Calculated properties

Crystal & Space group & Theory & Real part ε$_{1}$ of the complex permittivity for 633 nm light & Optical dielectric constant (imaginary part, 633 nm) \\
\hline
Ta2Ga3Al3 & P-4m2 & r2SCAN meta-GGA & 26 & 24 \\